DFT results

compound & symmetry & theory & electron effective mass m$_e$* along the b direction [mₑ] & m$_e$* along a [mₑ] \\
\hline
C$_7$H$_5$FO$_2$ (fluorobenzoic acid) & P2$_1$/c & r2SCAN+rVV10 & 1.5 & 8.1 \\